First-principles data

At the r2SCAN meta-GGA level, MgZr2TiN (P4/mmm) shows a ⟨V_Bader⟩(Mg) of 6.5 Å3, a ⟨V_Bader⟩(Zr) of 23.5 Å3, a ⟨V_Bader⟩(Ti) of 18.6 Å3 and a ⟨V_Bader⟩(N) of 13.9 Å3.
At the HSE06 hybrid DFT level, Zr₂ON₂ (C2/m) shows a calculated bandgap of 2.89 eV.
According to HSE06+SOC, hole-type charge carriers in wurtz-stannite HgCu₂SiSe₄ has a Seebeck coefficient α for a doping density of 1e+18/cm³ at 300 K of 467 μV K⁻¹, a Seebeck coefficient α for a doping density of 1e+19/cm³ at 300 K of 280 μV K⁻¹, a Seebeck coefficient α for a doping density of 1e+20/cm³ at 300 K of 140 μV K⁻¹ and a Seebeck coefficient α for a doping density of 1e+21/cm³ at 300 K of 52 μV K⁻¹.
According to GGA-PBEsol, InAlY₂O₆ (P2₁/c) has an εs of 19.3.
At the r2SCAN+U level, TaV(PO4)3 (R3c) shows a crystal density of 3.72 g/cm^3.
At the r2SCAN+SOC level, Hg₂GeSiAs₄ (I4̄2m) (cell parameters taken from Cd₂GeSiAs₄) shows a calculated bandgap of 0.00 eV.
According to r2SCAN meta-GGA, AuFeNb₂ (P4/mmm) has a volume of 16.1 Å3/atom.
According to HSE06 hybrid DFT, the N(O)–Y(Hf) pair in HfSiO₄ (I4₁/amd) (remark: the host may rearrange around N_O–Y_Hf(+1)) has a binding energy Eb for N(O) (q = +2) + Y(Hf) (q = -1) → (N(O)–Y(Hf)) (q = +1) (energy cost of separating the pair) of 0.83 eV.
At the r2SCAN+SOC level, SnZnY (P6₃/mmc) (remark: The undoped crystal's own electrons and holes change the coefficient by 10 μV/K or more up to 10²¹ per cm³ at 300 K, up to 10²¹ at 600 K and up to 10²¹ at 900 K, and the second set's often at heavier doping and lower temperature too. Those values, of which some even have their sign reversed, hang on the overlap, and on giving electrons and holes the same relaxation time. r2SCAN can close a real gap. HSE06 gives these bands no gap) shows an intrinsic σ/τ at 300 K of 97 ×10¹⁸ per Ω m s, an intrinsic σ/τ at 600 K of 99 ×10¹⁸ per Ω m s and an intrinsic σ/τ at 900 K of 100 ×10¹⁸ per Ω m s.
At the r2SCAN with HSE06 band edges level, Cu on Zn's site in beta-Zn2P2O7 (C2/m) shows a zero-phonon line for hole capture in charge state -1 of 3.81 eV, a relaxation energy for hole capture in charge state -1 of 1.27 eV, a mean phonon energy ħω for hole capture at q = -1 of 72 meV, a classical activation energy for non-radiative capture of a hole by the defect with charge -1 of 1.27 eV, a photoluminescence peak energy for radiative recombination of a valence-band hole with the defect in charge state -1 of 2.54 eV and a photoluminescence linewidth at 300 K for recombination of a valence-band hole with the defect in charge state -1 of 0.76 eV.
According to r2SCAN+rVV10, Al2BiP (I-42d) (at 600 K) has a third-order anharmonic force in classically sampled thermal configurations as a percent of the harmonic force of 24, a percentage contribution of four-phonon processes to the scattering of heat-carrying phonons of 17 and a 100 × κC/(κP + κC) of 1.
At the r2SCAN with HSE06 band edges level, the point defect As(Zn) in alpha-Zn₂BaAs₂ (Pnma) (direct coordinates 0.05 0.25 0.62, Wyckoff symbol 4c) shows a zero-phonon energy for electron capture at a centre of charge 0 of 0.40 eV, a reorganisation energy λ for electron capture by a centre of charge 0 of 0.38 eV, an avg. phonon energy (e⁻ capture at q = 0) of 15 meV, a Huang–Rhys factor S (lower bound, electron capture, q = 0) of 25.2 and a classical activation energy for non-radiative electron capture by a centre of charge 0 of 0.00 eV.
According to BLYP, Pb₂KCl₅ (P2₁/c) has a compression modulus of 9 GPa.
At the r2SCAN+SOC level, hole-type charge carriers in pyrite-type PdAs₂ (remark: The undoped crystal's own electrons and holes change the coefficient by 10 μV/K or more up to 10²¹ per cm³ at 300 K, up to 10²¹ at 600 K and up to 10²¹ at 900 K, and the second set's often at heavier doping and lower temperature too. Those values hang on the overlap, and on giving electrons and holes the same relaxation time. r2SCAN can close a real gap. HSE06 gives these bands no gap) shows a Seebeck coefficient α for a doping density of 1e+18/cm³ at 600 K of 21 μV K⁻¹, a Seebeck coefficient α for a doping density of 1e+19/cm³ at 600 K of 22 μV K⁻¹, a Seebeck coefficient α for a doping density of 1e+20/cm³ at 600 K of 26 μV K⁻¹ and a Seebeck coefficient α for a doping density of 1e+21/cm³ at 600 K of 53 μV K⁻¹.
According to r2SCAN meta-GGA, PdCrPaO6 (P-31c) has an average net Bader charge per Pd atom of 1.38 e, an average net Bader charge per Cr atom of 1.95 e, an average net Bader charge per Pa atom of 2.95 e and an average net Bader charge per O atom of -1.05 e.
According to r2SCAN+rVV10, RhNaTe₂ (P3̄m1) has an E_hull of 10 meV atom⁻¹, an atomisation energy per atom of 3.68 eV atom⁻¹, a crystal density of 6.40 g/cm^3 and a formation enthalpy with spin-orbit coupling of -0.676 eV atom⁻¹.
As measured, MgKCl3 (phase not stated) has a density of 2.2 g/cm³. At the r2SCAN meta-GGA level, cubic MgKCl₃ shows a shear modulus μ of 21.4 GPa, a Young's modulus of elasticity of 53.5 GPa, a Poisson's coefficient ν of 0.25, a crystal density of 2.30 g/cm^3, a modulus of hydrostatic compression of 35.9 GPa and a universal anisotropic index of 0.01.
According to r2SCAN meta-GGA, TiZrGe₂Sb₂ (P4mm) (remark: metallic, and in good metals electrons carry most of the heat) has a Wiedemann–Franz estimate of κe at T = 300 K of 28 W m-1 K-1, a ratio of bulk to shear moduli (K/G) of 1.29, a vl of 5.43 km s⁻¹, a transverse wave speed cT of 3.35 km s⁻¹, a Debye sound velocity vD of 3.70 km s⁻¹, a TD of 406 K and a minimal lattice thermal conductivity (k_min) of 0.92 W m-1 K-1.
At the r2SCAN+rVV10 with HSE06 band edges level, cubic CuBr(100) on top of rhombohedral La₄Ti₃O₁₂(101̄4) shows a valence band offset (CuBr relative to La₄Ti₃O₁₂) of 2.02 eV and a conduction band offset (CuBr relative to La₄Ti₃O₁₂) of -0.29 eV.
At the r2SCAN meta-GGA level, Rh₃PrB₂ (P6/mmm) shows a hyperbolic bandwidth of 0.00 eV and an average interband ε₂ between 800 and 2500 nm of 30.
At the PET-MAD-S 1.6 (machine-learned potential) level, SrMg2P2 (P-3m1) shows a volume of 23.2 Å3/atom.
According to r2SCAN meta-GGA, AlGdCaO₄ (I4mm) has a Néel temperature TN of 1.0 K, a mean-field ordering temperature of 3.3 K, a Curie–Weiss θ of -5.3 K, a bandwidth of spin-wave excitations of 0.25 meV and a largest spin-wave velocity of 0.091 km s⁻¹.
At the r2SCAN+rVV10 level, Ta₂NiSe₆ (C2/m) (at 1.5 GPa) shows a DOS near EF (about ±0.2 eV) of 0.163 states/eV per atom.
At the r2SCAN with HSE06 band edges level, HfO₂ with a Nb₃La metal gate (remark: a learned potential made the glass; doubtful) shows a p-SBH of 4.493 eV.